Compound & Space group & Functional & Formation energy per atom [eV/atom] \\
\hline
Sb$_{4}$B$_{2}$O$_{9}$ & P2$_{1}$2$_{1}$2, orthorhombic & HSE06 & -1.69 \\
TlAgSO4 & P63 & r²SCAN & -1.16 \\